Task: estimate the r2SCAN result for Rh₄Zn₃Ga (P4/mmm).
Answer: elastic modulus c11 338 GPa, elastic modulus c12 112 GPa, elastic modulus c13 157 GPa, elastic modulus c33 292 GPa, elastic modulus c44 112 GPa and elastic modulus c66 67.0 GPa

Q: What does r2SCAN+rVV10 give for C₁₁H₁₁CdN₃O₈ (P1̄)?
A: The elastic modulus c11 is 32.9 GPa, the elastic modulus c12 is 26.5 GPa, the elastic modulus c13 is 18.5 GPa, the elastic modulus c22 is 30.0 GPa, the elastic modulus c23 is 15.2 GPa and the elastic modulus c33 is 33.9 GPa.

Q: What does r2SCAN+U give for Ba3YFe2O9 (P3m1)?
A: The elastic modulus c11 is 208 GPa, the elastic modulus c12 is 72.7 GPa, the elastic modulus c13 is 71.9 GPa, the elastic modulus c33 is 220 GPa, the elastic modulus c44 is 47.5 GPa and the elastic modulus c14 is 2.6 GPa.

Task: estimate the r2SCAN result for Ag2GeO3 (P212121).
Answer: elastic modulus c44 21.6 GPa, elastic modulus c55 20.1 GPa and elastic modulus c66 23.7 GPa

Task: estimate the r2SCAN+rVV10 result for La₆SiP₂Te₃ (C2/m).
Answer: elastic modulus c11 147 GPa, elastic modulus c12 21.8 GPa, elastic modulus c13 28.4 GPa, elastic modulus c22 113 GPa, elastic modulus c23 61.8 GPa and elastic modulus c33 106 GPa

Q: What does r2SCAN+U+rVV10 give for Mn2PdO6 (C2/m)?
A: The elastic modulus c44 is 73.3 GPa, the elastic modulus c55 is 86.7 GPa, the elastic modulus c66 is 76.7 GPa, the elastic modulus c15 is 71.5 GPa, the elastic modulus c25 is 25.9 GPa and the elastic modulus c35 is 80.0 GPa.

Task: estimate the r2SCAN result for Cu₆NbVSe₈ (P4̄2m).
Answer: elastic modulus c11 81.2 GPa, elastic modulus c12 18.0 GPa, elastic modulus c13 18.0 GPa, elastic modulus c33 81.0 GPa, elastic modulus c44 20.3 GPa and elastic modulus c66 20.4 GPa

Q: What does r2SCAN give for CrMnRu4 (Amm2)?
A: The elastic modulus c11 is 443 GPa, the elastic modulus c12 is 116 GPa, the elastic modulus c13 is 133 GPa, the elastic modulus c22 is 403 GPa, the elastic modulus c23 is 153 GPa and the elastic modulus c33 is 409 GPa.

Task: estimate the r2SCAN+rVV10 result for C11H11ClO3 (P21).
Answer: elastic modulus c46 2.9 GPa

Q: What does r2SCAN give for Cs3B6H12S4Br (P63mc)?
A: The elastic modulus c11 is 22.8 GPa, the elastic modulus c12 is 6.5 GPa, the elastic modulus c13 is 8.6 GPa, the elastic modulus c33 is 26.0 GPa and the elastic modulus c44 is 8.9 GPa.

Task: estimate the r2SCAN result for CdGaON (Pca2₁).
Answer: elastic modulus c11 227 GPa, elastic modulus c12 123 GPa, elastic modulus c13 94.2 GPa, elastic modulus c22 244 GPa, elastic modulus c23 104 GPa and elastic modulus c33 232 GPa

Task: estimate the r2SCAN result for HfVW (Imma).
Answer: elastic modulus c44 64.1 GPa, elastic modulus c55 48.5 GPa and elastic modulus c66 47.7 GPa

Task: estimate the r2SCAN+U result for Zn₂Ta₂VO₈ (C2/c).
Answer: elastic modulus c11 194 GPa, elastic modulus c12 123 GPa, elastic modulus c13 82.7 GPa, elastic modulus c22 283 GPa, elastic modulus c23 129 GPa and elastic modulus c33 251 GPa

Q: What does r2SCAN give for Pd₃RhTe₆ (R3)?
A: The elastic modulus c15 is 0.7 GPa.

Q: What does r2SCAN give for LaAu3Al3 (Pmmn)?
A: The elastic modulus c44 is 22.9 GPa, the elastic modulus c55 is 28.5 GPa and the elastic modulus c66 is 67.1 GPa.

Q: What does r2SCAN give for Rb₂SnO₂ (P2₁2₁2₁)?
A: The elastic modulus c11 is 47.8 GPa, the elastic modulus c12 is 11.2 GPa, the elastic modulus c13 is 5.0 GPa, the elastic modulus c22 is 41.9 GPa, the elastic modulus c23 is 8.9 GPa and the elastic modulus c33 is 37.7 GPa.